Simulation summary

HfV₂TaC₄ (Pmm2, no. 25), on the lattice of TiV2TaC4 / HSE06 hybrid DFT / calculated band gap 0.00 eV
LaCoAl₄ (Pmma, no. 51) / r2SCAN meta-GGA / rms vibrational amplitude of lanthanum along a single axis at T = 0 K 0.035 Å / rms vibrational amplitude of cobalt along a single axis at T = 0 K 0.040 Å / rms vibrational amplitude of aluminum along a single axis at T = 0 K 0.052 Å